HISS+SOC predicts that In₂GeS (I4̄2d, tetragonal) has a cell volume V of 435.4 Å³, a number of formula units Z of 4 and a volume per atom of 27.21 Å³.

SevenNet-0 (machine-learned potential) predicts that YSc₂Pd₃ (P4/mmm, tetragonal) has a cell volume V (Z = 1) of 116.9 Å³.

PET-MAD-S 1.6 (machine-learned potential) predicts that chalcopyrite BeSiN₂ has a cell volume V of 132.6 Å³ and a number of atoms in the cell of 16.

r2SCANh predicts that CdGa₄As₄S (Cm, monoclinic) has a cell volume V (Z = 2) of 461.4 Å³.

DFT-r2SCAN gives RbCu₃Br₂Cl₂ (C2, monoclinic) a cell volume V of 431.4 Å³ and a number of atoms in the cell of 16.

r2SCAN+U gives Rb₃Sr₂NpO₆ (C2/m, monoclinic) a cell volume V (24 atoms) of 447.8 Å³.

DFT-r2SCAN gives Cu₂P (Fm3̄m, cubic) a cell volume V of 161.5 Å³, a number of formula units Z of 4 and a volume per atom of 13.46 Å³.

DFT-PBEsol gives Ta₂Co (I4/mcm, tetragonal) a cell volume V of 180.7 Å³, a number of formula units Z of 4 and a volume per atom of 15.06 Å³.